Computed values

Task: estimate the DFT (r2SCAN) result for monoclinic intermetallic Zr2Ta (space group C2/m).
Answer: Im ε_inter at ħω = 3 eV 15 and Im ε_inter at ħω = 5 eV 12

Task: estimate the DFT (r2SCAN) result for tetragonal intermetallic Pd3Au12In (space group P4/mmm).
Answer: Im ε_inter at ħω = 0.5 eV 78, Im ε_inter at ħω = 0.75 eV 40, Im ε_inter at ħω = 1 eV 22, Im ε_inter at ħω = 1.25 eV 16, Im ε_inter at ħω = 1.5 eV 14 and Im ε_inter at ħω = 2 eV 10

Task: estimate the DFT (r2SCAN) result for C15 TiCo2 (space group Fd-3m).
Answer: Im ε_inter at ħω = 0.5 eV 86, Im ε_inter at ħω = 0.75 eV 74, Im ε_inter at ħω = 1 eV 67, Im ε_inter at ħω = 1.25 eV 47, Im ε_inter at ħω = 1.5 eV 33 and Im ε_inter at ħω = 2 eV 23

Task: estimate the DFT (r2SCAN) result for orthorhombic intermetallic ScPdGa2 (space group Pnma).
Answer: Im ε_inter at ħω = 3 eV 14 and Im ε_inter at ħω = 5 eV 8.9

Q: What does DFT (r2SCAN) give for rhombohedral intermetallic Co3Cu (space group R-3m)?
A: The Im ε_inter at ħω = 3 eV is 14 and the Im ε_inter at ħω = 5 eV is 4.3.

Q: What does DFT (r2SCAN) give for tetragonal intermetallic Pd5Au2Zn (space group I4/mmm)?
A: The Im ε_inter at ħω = 0.5 eV is 75, the Im ε_inter at ħω = 0.75 eV is 48, the Im ε_inter at ħω = 1 eV is 35, the Im ε_inter at ħω = 1.25 eV is 32, the Im ε_inter at ħω = 1.5 eV is 22 and the Im ε_inter at ħω = 2 eV is 14.

Q: What does DFT (r2SCAN) give for Pt3Cd2Ga (space group R-3m)?
A: The Im ε_inter at ħω = 0.5 eV is 30, the Im ε_inter at ħω = 0.75 eV is 19, the Im ε_inter at ħω = 1 eV is 31, the Im ε_inter at ħω = 1.25 eV is 46, the Im ε_inter at ħω = 1.5 eV is 30 and the Im ε_inter at ħω = 2 eV is 21.

Q: What does DFT (r2SCAN) give for CeAg2In (space group Fm-3m)?
A: The Im ε_inter at ħω = 0.5 eV is 49, the Im ε_inter at ħω = 0.75 eV is 48, the Im ε_inter at ħω = 1 eV is 36, the Im ε_inter at ħω = 1.25 eV is 19, the Im ε_inter at ħω = 1.5 eV is 23 and the Im ε_inter at ħω = 2 eV is 10.

Q: What does DFT (r2SCAN) give for cubic intermetallic ScZrNiPt (space group F-43m)?
A: The Im ε_inter at ħω = 3 eV is 9.6 and the Im ε_inter at ħω = 5 eV is 12.

Task: estimate the DFT (r2SCAN) result for CaAgSn2S4 (space group P2/m).
Answer: Im ε_inter at ħω = 3 eV 5.0 and Im ε_inter at ħω = 5 eV 12

Q: What does DFT (r2SCAN) give for LaPdPtSi (space group P4/nmm)?
A: The Im ε_inter at ħω = 3 eV is 10 and the Im ε_inter at ħω = 5 eV is 8.6.

Task: estimate the DFT (r2SCAN) result for tetragonal intermetallic Sc4Ni3Ru (space group P4/mmm).
Answer: Im ε_inter at ħω = 0.5 eV 62, Im ε_inter at ħω = 0.75 eV 45, Im ε_inter at ħω = 1 eV 26, Im ε_inter at ħω = 1.25 eV 13, Im ε_inter at ħω = 1.5 eV 11 and Im ε_inter at ħω = 2 eV 8.7

Q: What does DFT (r2SCAN) give for tetragonal intermetallic Ag4Au4In (space group I4/mmm)?
A: The Im ε_inter at ħω = 3 eV is 4.7 and the Im ε_inter at ħω = 5 eV is 4.0.

Q: What does DFT (r2SCAN) give for Zr2BS (space group R-3m)?
A: The Im ε_inter at ħω = 0.5 eV is 0.14, the Im ε_inter at ħω = 0.75 eV is 3.0, the Im ε_inter at ħω = 1 eV is 3.9, the Im ε_inter at ħω = 1.25 eV is 4.1, the Im ε_inter at ħω = 1.5 eV is 5.9 and the Im ε_inter at ħω = 2 eV is 12.

Q: What does DFT (r2SCAN) give for Ti3NbNi12 (space group P4/mmm)?
A: The Im ε_inter at ħω = 0.5 eV is 6.3, the Im ε_inter at ħω = 0.75 eV is 8.4, the Im ε_inter at ħω = 1 eV is 18, the Im ε_inter at ħω = 1.25 eV is 43, the Im ε_inter at ħω = 1.5 eV is 47 and the Im ε_inter at ħω = 2 eV is 51.

Task: estimate the DFT (r2SCAN) result for monoclinic intermetallic Ta2Ga3Al4 (space group C2/m).
Answer: Im ε_inter at ħω = 3 eV 27 and Im ε_inter at ħω = 5 eV 16

Q: What does DFT (r2SCAN) give for tetragonal intermetallic La4ZnIn3 (space group P4/mmm)?
A: The Im ε_inter at ħω = 3 eV is 10 and the Im ε_inter at ħω = 5 eV is 5.9.

Task: estimate the DFT (r2SCAN) result for orthorhombic intermetallic MgAgAl (space group Amm2).
Answer: Im ε_inter at ħω = 3 eV 9.4 and Im ε_inter at ħω = 5 eV 2.4

Task: estimate the DFT (r2SCAN) result for monoclinic lanthanum scandium zirconium phosphide La2ScZrP4 (space group P2/m).
Answer: Im ε_inter at ħω = 0.5 eV 2.0, Im ε_inter at ħω = 0.75 eV 0.96, Im ε_inter at ħω = 1 eV 0.74, Im ε_inter at ħω = 1.25 eV 5.6, Im ε_inter at ħω = 1.5 eV 6.8 and Im ε_inter at ħω = 2 eV 11

Task: estimate the DFT (r2SCAN) result for rhombohedral intermetallic Ca2Au15Bi2 (space group R-3m).
Answer: Im ε_inter at ħω = 3 eV 8.4 and Im ε_inter at ħω = 5 eV 5.1

Task: estimate the DFT (r2SCAN) result for FeNi3Pt4 (space group I4/mmm).
Answer: Im ε_inter at ħω = 3 eV 13 and Im ε_inter at ħω = 5 eV 5.6

Q: What does DFT (r2SCAN) give for rhombohedral strontium calcium silver germanide SrCa2Ag2Ge2 (space group R-3m)?
A: The Im ε_inter at ħω = 3 eV is 13 and the Im ε_inter at ħω = 5 eV is 5.4.

Task: estimate the DFT (r2SCAN) result for tetragonal calcium thallium hydride CaTlH (space group P4/nmm).
Answer: Im ε_inter at ħω = 3 eV 14 and Im ε_inter at ħω = 5 eV 2.7

Task: estimate the DFT (r2SCAN) result for tetragonal calcium palladium gallium phosphide Ca2Pd7GaP3 (space group I-4m2).
Answer: Im ε_inter at ħω = 0.5 eV 29, Im ε_inter at ħω = 0.75 eV 30, Im ε_inter at ħω = 1 eV 39, Im ε_inter at ħω = 1.25 eV 30, Im ε_inter at ħω = 1.5 eV 23 and Im ε_inter at ħω = 2 eV 16